[r2SCAN+rVV10] Heusler FeCo2Ge in Fm-3m, cubic: cohesive energy = 4.97 eV per atom
[r2SCAN+rVV10] Al2Ca3Si3O12 in Ia-3d, cubic: cohesive energy = 6.51 eV per atom
[r²SCAN] L12 Pt3Co: cohesive energy = 5.58 eV per atom
[r²SCAN] defect chalcopyrite ZnGa2S4 in I-4: cohesive energy = 3.60 eV per atom
[r2SCAN+rVV10] Eu in Im-3m, cubic: cohesive energy = 2.40 eV per atom [measured: Eu (bcc, Im-3m): cohesive energy 1.86 eV per atom]
[r2SCAN+rVV10] rutile CrO2 in P42/mnm: cohesive energy = 5.39 eV per atom [measured: cohesive energy 5.16 eV per atom]
[r²SCAN] cerussite (PbCO3): cohesive energy = 5.26 eV per atom [measured: cohesive energy 2358.3 kJ/mol, or 4.8884 eV per atom (standard enthalpy of atomisation at 298 K)]
[r²SCAN] BiBa6B3S12 in P21/c, monoclinic: cohesive energy = 4.76 eV per atom